Calculated properties

Compound	Symmetry	Method	Molar heat capacity at constant volume at 50 K [J/(mol K)]	Molar heat capacity at constant volume at 100 K [J/(mol K)]	Molar heat capacity at constant volume at 200 K [J/(mol K)]	Molar heat capacity at constant volume at 298 K [J/(mol K)]	Molar heat capacity at constant volume at 600 K [J/(mol K)]	Molar heat capacity at constant volume at 1000 K [J/(mol K)]
ordered Mg0.5Cd0.5Te	No. 6	r2SCAN+rVV10	22.8	36.8	45.6	47.8	49.4	49.6